When intermetallic Ag₂Au₄Sn (space group Cmmm) is calculated with DFT-r2SCAN, the N(EF) including spin-orbit coupling is 0.37 per eV per atom.